Calculated properties

formula & symmetry & method & remark & longitudinal sound speed [km/s] & transverse sound speed [km/s] & mean sound speed [km/s] & Debye temperature [K] & minimum lattice thermal conductivity [W/(m K)] \\
\hline
Ba8BiP4 & C2/m & r2SCAN+rVV10 & metallic, and in good metals electrons carry most of the heat & 2.59 & 1.25 & 1.41 & 115 & 0.21 \\
B2 SmZn & - & DFT-r2SCAN & metallic, and in good metals electrons carry most of the heat & 3.53 & 1.93 & 2.15 & 223 & 0.50 \\
Ca3Cu2Ga9 & Immm & DFT-r2SCAN & metallic, and in good metals electrons carry most of the heat & 4.76 & 2.83 & 3.13 & 355 & 0.84 \\